{"compound": "Nb₃Au", "space_group": "Pm-3n", "method": "r2SCAN meta-GGA", "lowest optical phonon at the zone centre (negative if imaginary) [cm⁻¹]": 79.36}
{"compound": "U₂Ru₃Al", "space_group": "P6₃/mmc", "method": "OFR2", "density of states within about 0.4 eV of the Fermi level [states/eV per atom]": 1.583}
{"compound": "ordered Ga₀.₂₅Al₀.₇₅Sb", "space_group": "P-43m", "system": "Si_Ga defect, at the defect's most favorable μ limit", "method": "r²SCAN+rVV10 with HSE06 band edges", "formation energy with Fermi level in mid gap [eV]": 0.69}
{"compound": "InGa4Sb5", "space_group": "R3m", "system": "+2.4% biaxial strain in the (0001) plane", "method": "DFT (PBEsol)", "energy relative to the unstrained cell [meV/atom]": 10.25, "mean in-plane stress, positive in tension [GPa]": 2.248}
{"compound": "La2MnRh2", "space_group": "Immm", "method": "DFT (PBEsol)", "magnetic moment [μB/atom]": 0.68}
{"compound": "CuAlI₄", "space_group": "I-4", "method": "WC", "calculated band gap [eV]": 2.52}
{"compound": "Sr(NO₃)₂", "space_group": "Pa-3", "method": "r2SCAN meta-GGA", "mean phonon frequency (Sr) [cm-1]": 117, "mean phonon frequency (N) [cm-1]": 948, "mean phonon frequency (O) [cm-1]": 479}
{"compound": "Mg2C3", "space_group": "C2/m", "system": "electrons", "method": "HSE06 + SOC", "highest power factor over relaxation time (with a coefficient of at least 100 microvolt per K, 300 K) [×10¹⁰ W/(m K² s)]": 10}
{"compound": "SrRhIrGe2", "space_group": "I-4m2", "system": "+1% biaxial strain in the (110) plane", "method": "LAK", "density of states within about 0.2 eV of the Fermi level [states/eV per atom]": 0.249, "energy relative to the unstrained cell [meV/atom]": 2.176, "mean in-plane stress, positive in tension [GPa]": 1.828}
{"compound": "tetragonal BaO₂(001) slab", "system": "outermost layer O, subsurface Ba, from the bulk band edges", "method": "r2SCAN meta-GGA", "surface electron affinity [eV]": 1.89}
{"compound": "2H-MoS2", "space_group": "P63/mmc", "system": "N on S's site next to Nb on Mo's site", "method": "HSE06 hybrid DFT", "binding energy (positive if they attract) (Fermi level at the valence band's top) [eV]": 0.31, "binding energy (positive if they attract) (Fermi level at mid-gap) [eV]": -0.40, "binding energy (positive if they attract) (Fermi level at the conduction band's bottom) [eV]": -0.50, "binding energy (positive if they attract) (between neutral defects) [eV]": 0.31}
{"compound": "β-Ga2O3", "space_group": "C2/m", "system": "Si on Ga's site next to Sn on Ga's site", "method": "r2SCAN meta-GGA", "remark": "at or just beyond a band edge in HSE06", "transition level above valence band (+2/0) [eV]": 3.60}
{"compound": "In₅AlP₂As₄", "space_group": "Cm", "system": "V_P⁰ defect (next to 4 In), 36-atom supercell", "method": "r2SCAN meta-GGA", "mean outward shift of the defect site's first shell of neighbours [Å]": -0.214, "largest shift of a host atom [Å]": 0.688}
{"compound": "Co₂SbAsS₂", "space_group": "P2₁", "system": "ε = +3% along [001], all other strain components zero", "method": "PET-OMat-S+D3(BJ) (machine-learned potential)", "lowest optical phonon at the zone centre (negative if imaginary) [cm⁻¹]": 116.5}
{"compound": "Zr2MnPd9", "space_group": "P4/mmm", "method": "r2SCAN meta-GGA", "elastic constant (C11) [GPa]": 248, "elastic constant (C12) [GPa]": 138, "elastic constant (C13) [GPa]": 139, "elastic constant (C33) [GPa]": 241, "elastic constant (C44) [GPa]": 98.9, "elastic constant (C66) [GPa]": 97.6}
{"compound": "cubic BaMoO₃", "system": "double counting: fixed, bands: r2scan, kelvin: 600", "method": "r²SCAN+DMFT at 600 K with a fixed double counting, paramagnetic", "paramagnet's gap by DMFT [eV]": 0.0, "paramagnet's largest lasting local moment along one axis by DMFT [μB]": 0.58, "largest instantaneous local moment along one axis by DMFT [μB]": 1.81}
{"compound": "Rb₇Au₄Br", "space_group": "Cm", "method": "r2SCAN meta-GGA", "mean Bader charge (Rb) [e]": 0.73, "mean Bader charge (Au) [e]": -1.05, "mean Bader charge (Br) [e]": -0.88}
{"compound": "Y4Ag3Au", "space_group": "P4/mmm", "method": "r2SCAN meta-GGA", "states at the Fermi level per eV per atom of its element (Y 4d)": 0.73, "states at the Fermi level per eV per atom of its element (Ag 4d)": 0.055, "states at the Fermi level per eV per atom of its element (Au 5d)": 0.068}
{"compound": "Al3Sc(111) on SnO2(101) (rutile structure)", "method": "r²SCAN+rVV10 with HSE06 band edges", "electron barrier [eV]": -0.21}
{"compound": "Bi₄As₂Se₃", "space_group": "P-3m1", "method": "r²SCAN+rVV10", "magnetic moment [μB/atom]": 0.00}
{"compound": "Cs₂KYBr₆", "space_group": "P2₁/c", "method": "r²SCAN+rVV10", "electron density of states mass [m_e]": 3.7, "effective density of conduction states at 300 K [per cm³]": 1.8e+20, "distance to the next conduction band [eV]": 0.00, "hole mass [m_e]": 11, "hole density of states mass [m_e]": 14, "effective density of valence states at 300 K [per cm³]": 1.3e+21}
{"compound": "Li₆TeO₆", "space_group": "R-3", "method": "derived from HSE06, and from the study of self-trapping (r²SCAN, with the carrier's self-interaction removed), with any spin-orbit correction", "calculated band gap, with any spin-orbit shift, less the depth of the self-trapped electron's level [eV]": 3.15}
{"compound": "Hg₂CdTe₃", "space_group": "Imm2", "method": "r2SCAN meta-GGA", "remark": "without LO-TO splitting", "highest zone-center phonon [cm-1]": 145}
{"compound": "Bi3TaO7", "space_group": "P-1", "system": "interstitial O", "method": "HSE06 hybrid DFT", "remark": "further charges may be stable", "transition level above valence band (0/-2) [eV]": 0.92, "transition level below conduction band (0/-2) [eV]": 2.80}